Computed values

crystal	space group	theory	occupation n_2p per N atom	centre of gravity of the occupied N 2p states with respect to the top of the valence band [eV]
triclinic C11H7NO2	P-1	r2SCAN+rVV10	3.2	-5.50